Computed values

Task: estimate the r2SCAN+rVV10 result for IrTaSe4 in Cm, #8.
Answer: second-order elastic constant C44 47.8 GPa, second-order elastic constant C55 10.7 GPa, second-order elastic constant C66 20.8 GPa, second-order elastic constant C15 3.5 GPa, second-order elastic constant C25 -5.3 GPa and second-order elastic constant C35 -33.9 GPa

Q: What does r2SCAN+rVV10 give for Y6BiAs2Se3 in C2/m?
A: The second-order elastic constant C46 is -11.3 GPa.

Task: estimate the DFT-r2SCAN result for Mg3Zr3N in Fd-3m.
Answer: B0 96 GPa

Q: What does DFT-r2SCAN give for Ag10Si3S11 in P-1?
A: The energy separation between the two highest valence bands is 0.00 eV.

Task: estimate the DFT-r2SCAN result for NpAc2LiS6 in P2_1/c, #14.
Answer: E_hull 66 meV per atom, cohesive energy (E_coh) 5.12 eV/atom, volumetric mass density 5.98 g cm⁻³ and formation enthalpy with spin-orbit coupling -2.056 eV/atom

Task: estimate the DFT-HSE06 result for a chemically disordered alloy of Sn0.762Mo0.238S2 in P-3m1, #164.
Answer: calculated energy gap 0.8 eV

Q: What does HSE06 with spin–orbit coupling give for free holes in GaHgSbTe in R3m, #160?
A: The thermoelectric power at 300 K and a carrier density of 1e+18 cm⁻³ is 125 μV/K, the thermoelectric power at 300 K and a carrier density of 1e+19 cm⁻³ is 127 μV/K and the thermoelectric power at 300 K and a carrier density of 1e+20 cm⁻³ is 62 μV/K.

Q: What does DFT-r2SCAN give for PdRhSr3 in P2_1/c, #14?
A: The mean atoms-in-molecules (AIM) basin volume for Sr is 23.9 Å³, the mean atoms-in-molecules (AIM) basin volume for Rh is 41.1 Å³ and the mean atoms-in-molecules (AIM) basin volume for Pd is 43.7 Å³.

Q: What does HSE06+D3(BJ) give for InSbS3 in Cmc21 (+2.4% uniaxial strain along [010], other dimensions held)?
A: The frequency of the lowest Γ-point optical mode (negative values denote imaginary frequencies) is 33.63 1/cm.

Q: What does DFT-r2SCAN give for C18H14O2 in P-1?
A: The r2SCAN-calculated gap in the absence of spin-orbit effects is 2.17 eV.

Q: What does DFT-r2SCAN give for Mo2O5 in I-4, #82?
A: The E_f is -2.1 eV/atom.

Q: What does r2SCAN with HSE06 band edges give for a substitutional aluminum impurity at the magnesium site in ordered Mg0.2Zn0.8S in P3m1, #156 (under growth conditions most conducive to the defect, on the 1a site at (0, 0, 0.2))?
A: The formation energy for EF in the middle of the band gap is -0.53 eV.

Task: estimate the r2SCAN+rVV10 result for ReHg2F6 in Cmmm, #65.
Answer: rhenium electric field gradient (Vzz) 34.2 ×10²¹ V/m², ηQ(Re) 0.41, absolute value of eQV_zz/h at the rhenium nucleus 1603 MHz and highest ν_NQR(Re) 466 MHz

Q: What does r2SCAN+rVV10 give for C12H12AgCuN3O7 in P-1, #2?
A: The mean atomic volume is 10 Å^3/atom.

Q: What does HSE06 with spin–orbit coupling give for free holes in 3R-MoSeS?
A: The thermoelectric power at 900 K and a carrier density of 1e+18 cm⁻³ is 603 μV/K, the thermoelectric power at 900 K and a carrier density of 1e+19 cm⁻³ is 408 μV/K, the thermoelectric power at 900 K and a carrier density of 1e+20 cm⁻³ is 219 μV/K and the thermoelectric power at 900 K and a carrier density of 1e+21 cm⁻³ is 89 μV/K.

Q: What does r2SCAN with spin–orbit coupling give for electron transport in orthorhombic CaF2?
A: The max. power factor/τ (T = 300 K) is 6.5 ×10¹⁰ W/(m K² s), the max. power factor/τ (T = 600 K) is 20 ×10¹⁰ W/(m K² s) and the max. power factor/τ (T = 900 K) is 35 ×10¹⁰ W/(m K² s).

Q: What does DFT-r2SCAN give for Na2YbC2O6F in C2/c, #15?
A: The energy separation to the next valence band of the same spin is 0.00 eV and the absolute VBM↑–VBM↓ separation is 0.09 eV.

Q: What does r2SCAN+rVV10 give for CoTaTe2 in P3m1?
A: The E_hull is 0.0 meV per atom, the cohesive energy (E_coh) is 4.97 eV/atom, the volumetric mass density is 8.69 g cm⁻³ and the formation enthalpy with spin-orbit coupling is -0.379 eV/atom.

Task: estimate the DFT-r2SCAN result for HfZr4O in C2/c.
Answer: ε″ (interband, 3 eV) 15 and ε″ (interband, 5 eV) 7.9

Q: What does r2SCAN+rVV10 with HSE06 band edges give for a substitutional carbon impurity at the arsenic site in Mg2SrAs2 in P-3m1, #164 (at the defect's most favorable μ limit) (remark: further charges may be stable)?
A: The formation energy for EF in the middle of the band gap is 1.85 eV.

Q: What does r2SCAN+rVV10 give for Ca4Te3 in R-3m, #166?
A: The DOS at EF is 0.14 per eV per atom.

Task: estimate the DFT-r2SCAN result for ordered Mg0.5Zn0.5Al3 in Amm2, #38.
Answer: shear modulus G 35.6 GPa, modulus of elasticity 93.2 GPa, Poisson ratio 0.31, volumetric mass density 3.17 g cm⁻³, K 80.6 GPa and universal anisotropy 0.23

Q: What does DFT-PBEsol give for ZnNi2Y in R-3m, #166?
A: The B0 is 99 GPa.

Task: estimate the DFT-r2SCAN result for the Ga4Cu2Sr3 (100) surface in C2/m, #12 (outermost layer half a plane of Sr, subsurface Ga).
Answer: isotropic part of the surface stress tensor (positive for tension) 0.5 N/m